Simulation summary

MACE-MPA-0 (machine-learned potential) predicts that Sc6AlN7 (Immm) has a conventional cell volume (Z = 2) of 310.8 Å³.
DFT-r2SCAN gives Mn7Co5Po2 (Amm2) a unit-cell volume (28 atoms) of 477.4 Å³.
vdW-DF3-opt2 predicts that Hf2SnGeO8 (Cmmm) has a unit cell volume (24 atoms) of 283.2 Å³.
DFT-PBEsol gives Ca6HfO8 (Fm-3m) a unit cell volume of 853.7 Å³ and a number of formula units Z of 4.
DFT-r2SCAN gives chalcopyrite AgGaS2 (I-42d) a volume of the conventional unit cell of 344.0 Å³ and a number of formula units Z of 4.
DFT-PBEsol gives GdVO4 (I41/a) a volume of the unit cell (Z = 4) of 287.4 Å³.
r2SCAN+rVV10 predicts that SrRhIO6 (P312) has a cell volume V (Z = 1) of 124.8 Å³.
DFT-r2SCAN predicts that Mg5Pt4Cu (P4/mmm) has a unit-cell volume (Z = 1) of 153.8 Å³.
r2SCAN+U+rVV10 gives V(AsO4)F (Pna21) a unit-cell volume of 855.7 Å³, a number of atoms in the cell of 56 and a volume per atom of 15.28 Å³.
DFT-PBEsol predicts that CaSn2S5 (P-1) has a unit cell volume (16 atoms) of 383.5 Å³.
DFT-r2SCAN predicts that RuAsTe (P2_1/c) has a cell volume (Z = 4) of 239.2 Å³ and a volume per atom of 19.93 Å³.
r2SCAN+rVV10 gives MoAu5P4 (P4/mmm) a unit cell volume of 177.3 Å³ and a number of atoms in the cell of 10.
PW91 gives SiTe2 (I-42d) a conventional cell volume of 423.2 Å³ and a number of atoms in the cell of 12.
r2SCAN+U predicts that Co5O8 (Imm2) has a volume of the unit cell of 257.9 Å³, a number of formula units Z of 2 and a volume per atom of 9.920 Å³.
BEEF-vdW predicts that SiSb4Se7 (P-3m1) has a unit cell volume (12 atoms) of 339.8 Å³ and a volume per atom of 28.32 Å³.
DFT-r2SCAN gives BeGaAsTe (R3m) a unit-cell volume (hexagonal axes) of 272.8 Å³ and a number of formula units Z of 3.